Computed values

| Compound | Space group | Case | Theory | Remark | Result |
|---|---|---|---|---|---|
| Pt$_2$Ni$_2$Cu$_2$Al$_9$ | P-3m1 | neutral Ni-site vacancy (V$_\text{Ni}$), 45 atoms per supercell | r2SCAN+rVV10 | - | average DOS within approximately ±0.4 eV of the Fermi level 0.217 states/eV per atom |
| Hf$_4$SiC$_2$P | P-6m2 | - | r²SCAN | - | real part of the dielectric constant at a wavelength of 633 nm -3.5; imaginary part of the dielectric function at 633 nm 23 |
| Mg$_2$Ni$_6$N | Fm-3m | - | r2SCAN+SOC | - | m$_L$(Ni) with spins along the a direction 0.006 μB |
| Cs$_2$LiYI$_6$ | Fm-3m | - | r²SCAN | - | calculated VBM–CBM gap 3.45 eV |
| CdBeS2 | Pmc21 | electrons | r2SCAN+SOC | - | maximum power factor per unit relaxation time (PF/τ) for Seebeck magnitudes ≥ 100 μV/K at 900 K 9.9 ×10¹⁰ W/(m K² s) |
| Y$_4$PtAl$_3$ | Pmm2 | - | r²SCAN | - | bulk modulus B$_0$ 71 GPa |
| Y$_2$InPb$_3$ | Cmmm | - | r²SCAN | - | real part of the dielectric constant at a wavelength of 633 nm -7.0; imaginary part of the dielectric function at 633 nm 20 |
| AgIn$_2$SbTe$_2$ | I-4m2 | (001)-oriented surface | r²SCAN | - | γ$_{surf}$ 0.19 J m-2 |
| Sr$_2$Nb$_2$O$_7$ | Cmc2$_1$ | - | r²SCAN | - | bulk modulus B$_0$ 110 GPa |
| YSc$_3$Zn$_4$ | P4/mmm | - | r²SCAN | - | ΔE$_f$ -0.39 eV per atom |
| SmNiSi$_2$ | Cmcm | - | r²SCAN | - | g(E$_F$) 0.38 per eV per atom |
| Rb$_2$PtO$_2$ | I4/mmm | - | r²SCAN | - | electron effective mass in the ab plane 14 m_0; electron effective mass along c 12 m_0 |
| Li$_2$CePrO$_2$Se$_2$ | P4mm | - | HSE | 4f levels left out | calculated E$_g$ (direct) 2.77 eV |
| Sc$_4$Ir$_2$Au | R-3m | 193Ir Mössbauer spectrum | r²SCAN | - | Ir IS vs. Ir metal 2.31 mm/s |
| CoNi$_3$Ga$_4$Ge$_4$ | I-42m | - | r²SCAN | without LO-TO splitting | highest optical phonon frequency at Γ 269 cm⁻¹ |
| 2H-AlN | - | Cl interstitial (Cl$_\text{i}$), in the growth limit that most favours this defect | r2SCAN with HSE06 band edges | - | E$_{form}$ (E$_F$ at midgap) 9.05 eV |